| Formula | Space group | Method | CIELAB lightness | CIELAB a* | Yellowness (b*) | CIELAB chroma C* |
|---|---|---|---|---|---|---|
| Ta2NbRu | P4/mmm | r2SCAN | 84 | -2 | 1 | 2 |